First-principles data

Formula	Symmetry	Case	Method	3D migration energy E_m restricted to the mobile ion's regular lattice sites [eV]
InAlSb2	P-4m2, #115	migration of the aluminum vacancy, ion charge: 3, path: the easiest that leads in all three directions	r2SCAN+rVV10 on a learned potential's paths	2.71